{"compound": "Nb2WS5Se", "space_group": "Cm", "method": "r²SCAN+D3(BJ)", "average interlayer spacing [Å]": 6.126}
{"compound": "ordered PtSe1.5Te0.5", "space_group": "C2/m", "method": "r²SCAN+rVV10", "average interlayer spacing [Å]": 5.207}
{"compound": "BiInS", "space_group": "C2/m", "method": "HSE06+D3", "average interlayer spacing [Å]": 5.714}
{"compound": "SnSe5", "space_group": "C2/m", "method": "HSE06+D3", "average interlayer spacing [Å]": 6.307}